formula & symmetry & method & volume after relaxation with a machine-learning interatomic potential instead of DFT [Å^3/atom] & MLFF formation energy E$_{form}$ of the MLFF-optimised structure without DFT re-optimisation [eV per atom] & MLIP energy above competing phases (MLIP-relaxed structure, no DFT relaxation) [meV/atom] \\
\hline
SnRu$_{2}$Zr$_{3}$LaBaS & P4/nmm, #129 & a learned potential, on a structure that the potential relaxed and DFT didn't & 24.44 & -1.043 & 48 \\